Computed values

NaCl-type BaSe by PBEsol -> formation energy -2.07 eV per atom; vs experiment: formation enthalpy = -89 kcal/mol (298.15 K)
Sc$_2$RuAu in #123 by r²SCAN -> elastic modulus c$_{11}$ 220 GPa, elastic modulus c$_{12}$ 83.5 GPa, elastic modulus c$_{13}$ 106 GPa, elastic modulus c$_{33}$ 161 GPa, elastic modulus c$_{44}$ 54.2 GPa, elastic modulus c$_{66}$ 44.2 GPa
KAlSeTe in #24 by PET-MAD-S 1.6 (machine-learned potential) -> lowest zone-center optical phonon frequency (negative if imaginary) 43.34 cm-1
CoPS in #61 by r²SCAN -> ε$_∞$ (r2SCAN) 16.64